Simulation summary

When hexagonal Ni7Dy3B2 [P63/mmc, hexagonal] is calculated with DFT (PBE), the conventional cell volume is 317.5 Å³ and the number of atoms in the cell is 24.
We ran r2SCAN meta-GGA on RbKWO4 [C2/m] and found that its conventional cell volume (28 atoms) is 541.2 Å³.